Compound & Symmetry & System & Functional & Remark & Result & measured \\
\hline
In$_5$As$_3$Se$_3$ & Cm, monoclinic & - & r2SCAN+rVV10 & - & magnetic moment 0.0 μB/atom & - \\
Y$_2$NiRhO$_6$ & P2$_1$/c, monoclinic & for T = 600 K & r2SCAN+U & - & cubic-to-harmonic force ratio in percent at classical thermal displacements 22; percentage of the inverse lifetime of heat-carrying phonons due to four-phonon collisions 16; off-diagonal contribution to lattice thermal conductivity in percent 20 & - \\
amorphous TiO$_2$-doped SiO$_2$ (11 mol% TiO$_2$) & - & - & r2SCAN+rVV10 & a learned potential made the glass; this method failed its lab check; its conductivities tend to be low & AF thermal conductivity at 300 K 0.904 W m-1 K-1; thermal diffusivity coefficient at 300 K 0.525 mm²/s & - \\
La$_2$ScSi & I4/mmm, tetragonal & - & r²SCAN & - & atomic volume 30 Å³/atom & - \\
AgBiP$_2$S$_6$ & P-1, triclinic & - & r²SCAN & - & formation energy per atom -0.3 eV atom⁻¹ & - \\
BaAcAlTe4 & P21/m & - & r2SCAN+rVV10 & - & formation energy per atom -1.5 eV atom⁻¹ & - \\
TaAgAu & P4/nmm, tetragonal & - & r²SCAN & - & ε$_1$ at 633 nm -8.6; imaginary dielectric function ε$_2$(633 nm) 16 & - \\
cadmium silicon phosphide chalcopyrite & - & uniaxially strained by +2.4% along [110] & r²SCAN & - & lattice parameter along the a axis 5.765 angstrom; length of lattice vector c 10.32 angstrom; density 3.922 g/cm3; avg. NN distance r$_{NN}$ 2.335 angstrom; shortest P–neighbor distance in the first coordination shell 2.256 angstrom; maximum distance from P to its first-shell neighbors 2.596 angstrom & unstrained CdSiP2 (chalcopyrite, I-42d): a = 5.678, c = 10.431 Å (298 K), density 4 g/cm³ \\
okayamalite (Ca$_2$SiB$_2$O$_7$) & - & N$_{O}$ center, 8f site, fractional coordinates 0.08, 0.18, 0.81 & r2SCAN with HSE06 band edges & - & emission linewidth at 300 K for electron capture by the 0 charge state 0.86 eV & - \\
hexagonal La2O3 & P-3m1 & - & RPBE & - & formation energy per atom -3.2 eV atom⁻¹ & formation enthalpy -1793.7 kJ/mol (A-type, 298 K) \\
MgZr$_2$O$_5$ & Cmcm, orthorhombic & - & r²SCAN & - & high-frequency edge of the phonon DOS 808 cm⁻¹; maximum ω$_{LO}$(Γ) 808 cm⁻¹; average phonon frequency 366 cm⁻¹; equivalent Debye temperature for the first phonon frequency moment 702 K; maximum phonon gap width Δω$_{max}$ 0 cm⁻¹; zero-point vibrational energy (ZPVE) 68.1 meV/atom & - \\
SrTbCuS$_3$ & Cmcm, orthorhombic & - & r2SCAN shifted to the HSE06 gap & 4f levels left out & calculated onset energy in excess of the band gap E$_g$ 0.68 eV; photon energy hν at the 10 per micron onset of direct absorption 3.94 eV; 589 nm absorption coefficient due to k-conserving transitions 0.00 per μm; ideal solar cell efficiency for a 0.5 μm thick absorber with direct absorption only 5.7 % & - \\
Na3Sr2PaS6 & C2/m & - & r2SCAN+rVV10 & - & 6d-projected electron count per Pa site in the occupied bands 2.8; 5f-projected electron count per Pa site in the occupied bands 1.7; DOS-weighted average of E − E$_{VBM}$ over occupied Pa 5f states -0.74 eV; 3p-projected electron count per S site in the occupied bands 5.0; DOS-weighted average of E − E$_{VBM}$ over occupied S 3p states -1.16 eV & - \\
Ca$_2$Ir$_3$AgSn$_4$ & P-4m2, tetragonal & - & r²SCAN & - & 5p-projected electron count per Sn site in the occupied bands 2.9; DOS-weighted average of E − E$_F$ over occupied Sn 5p states -3.41 eV & - \\
VFe$_4$Ge & C2/m, monoclinic & - & r2SCAN + SOC & - & V orbital moment for magnetization along the b axis -0.027 Bohr magnetons & - \\
neptunium trioxide & I4/mcm, tetragonal & - & HSE06 & - & calculated minimum direct band gap 3.41 eV & - \\
CuAu-ordered Ga$_2$SbAs & P-4m2, tetragonal & As$_{Ga}$ center & r2SCAN+rVV10 with HSE06 band edges & further charges may be stable & unpaired-spin count for q = +1 1; unpaired-spin count for q = 0 0.00 & - \\
a-GeO$_2$-ZnO-Al$_2$O$_3$ (42.1 mol% ZnO and 5.3 mol% Al$_2$O$_3$, balance GeO$_2$) & - & - & r2SCAN with HSE06's shift & a learned potential made the glass & calculated E$_g$ (Tauc) 3.488 eV; real part of the refractive index at 633 nm 1.834 & - \\
Ca3MgCu2 & P4/mmm & - & PET-OMat-S (machine-learned potential) & without LO-TO splitting & maximum zone-center phonon frequency (no LO-TO splitting) 197 cm⁻¹ & - \\
Zr$_3$Mo$_4$ & I4/mmm, tetragonal & - & r²SCAN & - & 4d-projected local density of states at the Fermi level per eV per zirconium atom 0.92; 4d-projected local density of states at the Fermi level per eV per molybdenum atom 0.56 & - \\
Sc4Mg3Hf & P4/mmm & - & r²SCAN & - & bulk modulus B$_0$ 56 GPa & - \\
Zn$_4$MnSe$_5$ & R3m, rhombohedral & for T = 300 K & r²SCAN & - & κ$_{ph}$ ∥ a 13 W m-1 K-1; b-direction phonon thermal conductivity k$_{ph}$ 13 W m-1 K-1; lattice thermal conductivity along the c axis 9.4 W m-1 K-1 & - \\
RaPm$_2$PdO$_5$ & P4/mbm, tetragonal & - & r²SCAN & - & m$_e$* (DOS) 9.0 m_0; effective density of states at the conduction band edge at 300 K 6.8e+20 cm^-3; energy of the next conduction band above the lowest one 0.00 eV; m$_h$* 4.1 m_0; density of states effective mass of holes 7.5 m_0; effective density of states at the valence band edge at 300 K 5.2e+20 cm^-3 & - \\
Sr$_2$GaRhO$_5$ & Cmc2$_1$, orthorhombic & - & r²SCAN & - & conduction-band effective mass 1.00 m_0 & - \\
Na$_3$PtSb$_2$ & Immm, orthorhombic & - & r2SCAN+rVV10 & - & reflectance at a wavelength of 450 nm 39 %; reflectance at a wavelength of 550 nm 37 %; reflectance at a wavelength of 633 nm 33 %; reflectance at a wavelength of 650 nm 33 % & - \\
Fe$_4$Zn & Fmmm, orthorhombic & - & r²SCAN & - & on-site magnetic moment m_Zn -0.06 Bohr magnetons & - \\
KNa4GeAs3 & Pnma & - & r2SCAN+rVV10 & - & DOS-weighted average of E − E$_{VBM}$ over occupied As 4s states -9.57 eV; 4p-projected electron count per As site in the occupied bands 4.3; DOS-weighted average of E − E$_{VBM}$ over occupied As 4p states -1.36 eV & - \\
Ti$_2$CBi & Pmmn, orthorhombic & - & r2SCAN+rVV10 & - & DOS(E$_F$) 0.36 per eV per atom & - \\
HgZnTe$_2$ & P-4m2, tetragonal & Hg$_{i}$ center & r2SCAN+rVV10 with HSE06 band edges & further charges may be stable & 0–0 transition energy for hole capture starting from charge state 0 0.57 eV; E$_{rel}$ (h⁺ capture at q = 0) 0.22 eV; mean phonon energy of the q → q + 1 hole-capture transition with q = 0 17 meV; lower-bound Huang-Rhys factor for capture of a hole by the defect with charge 0 13.4; classical hole capture barrier from the configuration coordinate diagram (initial charge 0) 0.14 eV; free-to-bound emission peak (radiative hole capture, initial q = 0) 0.35 eV & - \\
MgCu$_5$ & P6/mmm, hexagonal & - & PBEsol & - & ρλ perpendicular to the c-axis 10.10 10⁻¹⁶ Ω m²; ρ$_0$ × λ (∥ c) 7.891 10⁻¹⁶ Ω m²; Poisson's ratio (Voigt–Reuss–Hill average) 0.317; aggregate compressional wave velocity V$_P$ 5.183 km s⁻¹; transverse elastic wave velocity in the polycrystal 2.681 km s⁻¹; θ$_D$^el 375.8 K & - \\
Zr$_3$PdPtAuZn$_3$ & P-6, hexagonal & - & r²SCAN & - & magnitude of the Pd quadrupole coupling constant 225 MHz; Pd NQR frequency ν$_{NQR}$ (highest line) 67.5 MHz; V$_{zz}$ at the Zn nucleus 2.44 ×10²¹ V/m²; EFG asymmetry (Zn) 0.90; magnitude of the Zn quadrupole coupling constant 7.19 MHz; Zn NQR frequency ν$_{NQR}$ (highest line) 1.93 MHz & - \\
ZnNi$_2$O$_4$ & I4$_1$/a, tetragonal & for T = 300 K & r2SCAN+U & - & cubic-to-harmonic force ratio in percent at classical thermal displacements 16; percentage of the inverse lifetime of heat-carrying phonons due to four-phonon collisions 3; off-diagonal contribution to lattice thermal conductivity in percent 2 & - \\